We ran DFT (r2SCAN) on HoMoO4F (P21/c) (T = 600 K) and found that its cubic forces at classical thermal displacements percent of harmonic is 20, its four phonon percent of heat carrying phonons scattering is 25 and its tunnelling percent of conductivity is 33.